Computed values

Crystal	Symmetry	Theory	Mass per unit volume [g/cc]	Formation energy ΔE_cp relative to the most competing phases [meV per atom]	experimental value
orthorhombic ferrous orthotitanate (Fe2TiO4)	Imma	r2SCAN+U	4.74	22	Fe2TiO4 (ulvöspinel, inverse spinel, Fd-3m): density = 4.777 g/cm³ (298 K, X-ray density)